Simulation summary

At the r²SCAN level, orthorhombic Ca2Pt2Cd (Immm, orthorhombic) shows a unit cell volume (Z = 2) of 222.3 Å³.
According to GGA-PBEsol, tetragonal RuCoNi (I4mm, tetragonal) has a unit cell volume (6 atoms) of 68.16 Å³.
At the HSEsol level, orthorhombic La3NbO7 (Pnma, orthorhombic) shows a unit-cell volume of 646.7 Å³ and a number of atoms in the cell of 44.
At the MACE-MPA-0 (machine-learned potential) level, rhombohedral SrMgZn2 (R-3m, rhombohedral) shows a unit cell volume (hexagonal axes, Z = 3) of 312.2 Å³ and a volume per atom of 26.02 Å³.
According to BEEF-vdW, AuCuZn4 (C2/m) has a volume of the conventional unit cell of 181.7 Å³ and a number of atoms in the cell of 12.
At the GGA-PBEsol level, GeSiO4 (C2) shows a cell volume V of 378.5 Å³ and a number of formula units Z of 4.
At the GGA-PBEsol level, monoclinic InCu7O4 (C2/m, monoclinic) shows a cell volume (Z = 2) of 334.6 Å³.
At the r²SCAN level, orthorhombic In6P5Sb (C222, orthorhombic) shows a volume of the unit cell of 652.1 Å³, a number of atoms in the cell of 24 and a volume per atom of 27.17 Å³.
According to r²SCAN, monoclinic RbK3Sb2O5 (Cm, monoclinic) has a volume of the conventional unit cell (22 atoms) of 481.1 Å³ and a volume per atom of 21.87 Å³.
At the r2SCAN-L level, tetragonal Hf2N (P42/mnm, tetragonal) shows a volume of the unit cell (6 atoms) of 92.09 Å³ and a volume per atom of 15.35 Å³.
At the SG4 level, tetragonal PdSi3P4 (I-42m, tetragonal) shows a unit cell volume of 287.1 Å³ and a number of atoms in the cell of 16.
At the r²SCAN level, orthorhombic AlCoIrNi (Pmmm, orthorhombic) (remark: doubtful) shows a conventional cell volume of 49.33 Å³ and a number of formula units Z of 1.
At the r2SCAN+rVV10 level, hexagonal CsTa3Te3 (P63/m, hexagonal) shows a unit cell volume (14 atoms) of 429.1 Å³ and a volume per atom of 30.65 Å³.
At the Stillinger-Weber (force field) level, rhombohedral HgCdTe2 (R3m, rhombohedral) shows a unit cell volume (hexagonal axes) of 406.1 Å³ and a number of formula units Z of 3.
At the r²SCAN level, SrAl2ThO6 (I-42m) shows a cell volume V of 214.6 Å³ and a number of formula units Z of 2.
According to EAM (force field), tetragonal WTaCuAl5 (P4/mmm, tetragonal) has a unit cell volume of 128.6 Å³, a number of atoms in the cell of 8 and a volume per atom of 16.08 Å³.
At the HSE level, hexagonal RbAuTe (P63/mmc, hexagonal) shows a unit cell volume (6 atoms) of 204.1 Å³ and a volume per atom of 34.02 Å³.
At the GGA-PBEsol level, trigonal Ga5AlP3As3 (P3m1, trigonal) shows a conventional cell volume of 256.9 Å³ and a number of atoms in the cell of 12.
According to r²SCAN, orthorhombic CaAgP (Pnma, orthorhombic) has a unit cell volume (Z = 4) of 239.5 Å³ and a volume per atom of 19.96 Å³.
According to r2SCANh, monoclinic Ag2HgGeS4 (Pc, monoclinic) has a unit cell volume (16 atoms) of 369.9 Å³ and a volume per atom of 23.12 Å³.
At the rVV10 level, rhombohedral Nb4WSe10 (R3m, rhombohedral) shows a unit cell volume (hexagonal axes) of 1010 Å³ and a number of formula units Z of 3.
According to r²SCAN, rhombohedral Na2TlPBr6 (R-3, rhombohedral) has a volume of the unit cell (hexagonal axes) of 993.0 Å³ and a number of atoms in the cell of 30.
At the PBE+U level, orthorhombic LaVF6 (Cmme, orthorhombic) shows a unit-cell volume (Z = 4) of 417.0 Å³.
According to GGA-PBEsol, RbSn2Br5 (I4/mcm) has a conventional cell volume of 1003 Å³ and a number of atoms in the cell of 32.
At the r2SCAN+rVV10 level, Cs3Au3P2 (R-3m) shows a cell volume V (hexagonal axes) of 749.3 Å³, a number of formula units Z of 3 and a volume per atom of 31.22 Å³.
According to SevenNet-0 (machine-learned potential), tetragonal Nb2CN (P4/mmm, tetragonal) has a unit cell volume (4 atoms) of 44.74 Å³.
According to r²SCAN, LaBiO3 (Pnma) has a unit-cell volume of 320.2 Å³ and a number of formula units Z of 4.
At the r2SCAN+U level, InTiF4 (Pna21) shows a cell volume V of 371.8 Å³ and a number of formula units Z of 4.
At the DFT-LDA level, cubic HfNF (F-43m, cubic) shows a cell volume (Z = 4) of 129.7 Å³ and a volume per atom of 10.81 Å³.
At the PET-OMAD-S (machine-learned potential) level, tetragonal PbSn4Te5 (I4/mmm, tetragonal) shows a cell volume V of 629.9 Å³ and a number of atoms in the cell of 20.
According to HSE, tetragonal Zn2Co2N (P4/mmm, tetragonal) has a unit cell volume (Z = 1) of 57.85 Å³.
According to r²SCAN, NaSr2LaS4 (P2/m) has a unit cell volume of 211.5 Å³ and a number of atoms in the cell of 8.